## Bi4O7 (P-1, no. 2)
HSE06 with spin-orbit coupling results
excess of the least direct gap over the band gap by HSE06 with spin-orbit coupling: 0.13 eV
narrowing of HSE06's band gap by spin-orbit coupling: 0.05 eV